Computed values

## BaSrRh2Si2 [P4mm]
r2SCAN+rVV10 results
DOS(E$_{F}$): 0.47 per eV per atom

## La$_{3}$In$_{4}$Ge [I4/mcm]
r²SCAN results
superconducting energy gap: 0.42 meV
superconducting gap spread: 56 %
λ$_{L}$: 120 nm
ξ: 80 nm
phonon-enhanced Sommerfeld coefficient: 24 mJ/(K² mol of formula units)
spin-summed density of states at the Fermi energy: 0.73 per eV per atom